Calculated properties

At the GW (G₀W₀@r2SCAN) level, CuMnGaS3 [Cm] shows a quasiparticle residue at the top of the valence band of 0.70 and a Z(CBM) of 0.77. At the GW (G₀W₀@r2SCAN) level, Ba4Cu2Sc2O9 [Fmmm] shows a quasiparticle residue at the top of the valence band of 0.66 and a Z(CBM) of 0.68. At the GW (G₀W₀@r2SCAN) level, CuAl2O4 (copper aluminate) [I41/amd] shows a quasiparticle residue at the top of the valence band of 0.67 and a Z(CBM) of 0.64. At the GW (G₀W₀@r2SCAN) level, wurtzite-stannite copper cadmium germanium sulfide shows a quasiparticle residue at the top of the valence band of 0.70 and a Z(CBM) of 0.77. According to GW (G₀W₀@r2SCAN), ThSe2 (thorium diselenide) [Pnma] has a quasiparticle residue at the top of the valence band of 0.78 and a Z(CBM) of 0.79. At the GW (G₀W₀@HSE06) level, BaZnSbF [P4/nmm] shows a quasiparticle residue at the top of the valence band of 0.79 and a Z(CBM) of 0.80. At the GW (G₀W₀@r2SCAN) level, Cu2ZnO3 [Pmmn] shows a quasiparticle residue at the top of the valence band of 0.68 and a Z(CBM) of 0.64. At the GW (G₀W₀@HSE06) level, Cu2ZnGeTe3S [Cm] shows a quasiparticle residue at the top of the valence band of 0.76 and a Z(CBM) of 0.78.